Y8GeAs3Se4 in R-3m, No. 166 | r2SCAN meta-GGA | ΔE_hull 0.0 meV atom⁻¹ | cohesive energy (E_coh) 5.38 eV atom⁻¹ | density of states at the Fermi energy 0.30 per eV per atom | band value of the electronic specific heat coefficient 11.4 mJ/(mol K²) | ρ_calc 5.61 g/cm³
Ca6PdPt5 in Cmmm, No. 65 | r2SCAN meta-GGA | ΔE_hull 39 meV atom⁻¹ | cohesive energy (E_coh) 4.64 eV atom⁻¹ | density of states at the Fermi energy 0.22 per eV per atom | band value of the electronic specific heat coefficient 6.2 mJ/(mol K²) | ρ_calc 8.75 g/cm³ | heat of formation with spin-orbit effects included -0.830 eV atom⁻¹